DFT results

DFT (r2SCAN) gives Ge3SnSe2Te2 [No. 47] a volume of the conventional unit cell (8 atoms) of 206.4 Å³. DFT (r2SCAN) predicts that Ta4N5 [No. 87] has a unit cell volume (18 atoms) of 200.9 Å³. DFT-PBEsol predicts that Zr4S4SeTe3 [R3m] has a cell volume V (hexagonal axes) of 945.9 Å³, a number of formula units Z of 3 and a volume per atom of 26.28 Å³. DFT-PBEsol gives NbTaSe5 [No. 107] a volume of the unit cell of 544.7 Å³ and a number of atoms in the cell of 14. hybrid DFT (HSE06) predicts that Mg3GeO [No. 221] has a cell volume V (Z = 1) of 74.20 Å³. DFT-PBEsol gives SrCuH3 [No. 221] a conventional cell volume of 50.93 Å³ and a number of atoms in the cell of 5. DFT-PBE gives VBO3 [No. 2] a conventional cell volume (20 atoms) of 162.8 Å³. r2SCAN+rVV10 gives AgCoAs [No. 6] a conventional cell volume of 1139 Å³, a number of formula units Z of 26 and a volume per atom of 14.60 Å³. SevenNet-0 (machine-learned potential) predicts that MoGeSi [No. 107] has a unit cell volume of 86.62 Å³, a number of formula units Z of 2 and a volume per atom of 14.44 Å³. SevenNet-l3i5 (machine-learned potential) gives In5ScSb2Te4 [No. 1] a unit cell volume of 359.4 Å³ and a number of formula units Z of 1. DFT-PBE gives NiZr6Te2 [No. 189] a volume of the unit cell (Z = 1) of 192.0 Å³. DFT (r2SCAN) predicts that CuCaBaGe3 [No. 69] has a unit cell volume of 1165 Å³, a number of formula units Z of 8 and a volume per atom of 24.27 Å³. DFT (LDA) gives GaCuLa [No. 62] a unit cell volume (Z = 4) of 229.6 Å³. r2SCAN+D3(BJ) predicts that 3R-TaS2 [R3m] has a volume of the unit cell (hexagonal axes, 9 atoms) of 174.8 Å³. WC gives SnSi4 [No. 160] a cell volume (hexagonal axes) of 688.3 Å³ and a number of formula units Z of 6. hybrid DFT (HSE06) gives Be2Si [No. 225] a volume of the unit cell (12 atoms) of 146.5 Å³. DFT (r2SCAN) predicts that Hf15Y16SbO56 [No. 166] has a cell volume (hexagonal axes) of 3416 Å³ and a number of formula units Z of 3. DFT (r2SCAN) predicts that PdZr3Sc3Te2 [No. 189] has a cell volume of 199.9 Å³ and a number of formula units Z of 1. PET-OMat-S (machine-learned potential) predicts that Mg3N2 [No. 167] has a unit cell volume (hexagonal axes, Z = 6) of 369.0 Å³. SOGGA gives PbS [No. 194] a unit-cell volume (Z = 2) of 102.4 Å³ and a volume per atom of 25.59 Å³. DFT-PBEsol gives tetragonal BaO2 [No. 139] a unit cell volume of 96.14 Å³ and a number of atoms in the cell of 6. AM05 predicts that Ta3Nb2Zn [P4/mmm] has a cell volume of 101.2 Å³ and a number of atoms in the cell of 6. PET-OMat-S+D3(BJ) (machine-learned potential) gives Ga3Se2S [No. 8] a unit cell volume of 565.3 Å³ and a number of formula units Z of 4. MACE-MPA-0 (machine-learned potential) gives Th2FeSnN2As2 [P-4m2] a cell volume V (Z = 1) of 154.8 Å³ and a volume per atom of 19.35 Å³.